Computed values

Within rVV10, WSeTe in P63mc is found to have a conventional cell volume of 143.0 Å³ and a number of atoms in the cell of 6.

Within PET-OMat-S (machine-learned potential), cubic Pt2SiO4 in Fd-3m is found to have a conventional cell volume of 664.1 Å³, a number of formula units Z of 8 and a volume per atom of 11.86 Å³.